DFT results

Calculations on Ga1 Pt2 Ti1 (space group P6₃/mmc) with r2SCAN+rVV10 yield a field gradient Vzz at Ga of 11.51 10²¹ V/m², an asymmetry η of the gradient at Ga of 0.00, a quadrupole resonance frequency of ⁶⁹Ga of 23.79 MHz and a quadrupole coupling of ⁶⁹Ga of 47.58 MHz.